r2SCAN+rVV10 run on Ca4BiTe2I (space group I4/mmm) finished: VB1–VB2 splitting = 0.10 eV